Calculated properties

Formula  Space group  System  measured  Functional  Remark  Intrinsic resistivity at 300 K [μΩ cm]
Sc8InS4  I4/m  -  -  r2SCAN  -  53.8
TaZrVN3  P-6  -  -  PBEsol  -  43.6
Zr6ZnBi2  P-62m  -  -  r2SCAN  -  43.6
TaSi2  I4/mmm  -  TaSi2 (P6222): resistivity = 46.1 μΩ cm (293 K)  r2SCAN  -  9.8
Sc3YAl8  P3m1  -  -  PBEsol  -  22.6
Cu3Al5  P-6m2  -  -  r2SCAN  -  8.3
BaAuIn3  I4mm  -  -  PBEsol  -  17.7
RuNiCuGa  F-43m  -  -  r2SCAN  -  14.2
Mg3Au2In  P4/mmm  -  -  PBEsol  -  7.5
YTiPt  P4/nmm  on the lattice of YScPt  -  r2SCAN  -  72.5
LaZnSn  P63/mmc  -  -  r2SCAN  -  58.0
LaCoAl5  P4/mmm  -  -  PBEsol  -  12.4
NbTe3  Cmcm  -  -  r2SCAN  -  60.0
YPtAs  P63/mmc  -  -  PBEsol+SOC  -  52.0
TiWCu2Ge4  P4mm  -  -  PBEsol  doubtful  118.2
PrPdIn  P-62m  -  -  r2SCAN  -  76.0
La3Pt2CuIn3  P-62m  -  -  PBEsol+SOC  -  42.0
CoAsTe  Pmn21  -  -  PBEsol  -  21.6
Mn3Co4As  I4/mmm  -  -  PBEsol  -  26.0
Y3O  R-3c  -  -  r2SCAN  -  77.5
EuAu2Al2  P4/nmm  -  -  PBEsol  -  29.0
Y4SiGeS2  I-4m2  -  -  r2SCAN  doubtful  34.0
HfTiMoZn  P4mm  -  -  r2SCAN  -  33.4
LaZn2Al2  I4/mmm  -  -  PBEsol  -  13.9
CaBe2Ge2-type LaNi2As2  -  -  -  r2SCAN  -  48.0